Calculated properties

compound & symmetry & case & functional & result & observed \\
\hline
LaThPN4 & P21/m & - & an optimally tuned hybrid with spin-orbit coupling & calculated band gap 3.42 eV & - \\
sodalite (Na$_4$Al$_3$Si$_3$O$_{12}$Cl) & - & - & r²SCAN+rVV10 & static dielectric constant 4.8 & static permittivity = 6.8 (sodalite) \\
monoclinic Be5 Mg1 P4 & No. 10 & - & r²SCAN, harmonic & lowest optical phonon at Γ (negative if imaginary) by r2SCAN 86 cm⁻¹; highest phonon at Γ without the LO shift by r2SCAN 622 cm⁻¹; lowest phonon among the waves that double the cell (negative if imaginary) by r2SCAN 58 cm⁻¹; most imaginary phonon (negative, or 0 if there is none) by r2SCAN 0 cm⁻¹; top of the phonon spectrum by r2SCAN 629 cm⁻¹; mean phonon frequency by r2SCAN 353 cm⁻¹ & - \\
hexagonal Ba1 Cu1 Pt1 & No. 194 & (10$\bar{1}$2) facet & r2SCAN & surface energy 0.70 J/m2 & - \\